Computed values

[DFT (PBEsol)] beta-Sn in I41/amd, at 2 GPa: ΔV/V0 = -3.243 %
[DFT (PBEsol)] hexagonal Be in P63/mmc, at 2.5 GPa: ΔV/V0 = -1.926 %